Calculations on In2Ba2Ge (space group No. 12) with r2SCAN yield a free-carrier plasma energy without interband screening of 2.36 eV, a minimum unscreened plasma energy over polarizations of 1.51 eV, a position of the lowest plasmon resonance of 10.22 eV, a solar absorptance αs (opaque) of 54 %, a visible transmittance T_vis at a film thickness of 10 nm of 32 % and a width of the hyperbolic region of 0.00 eV.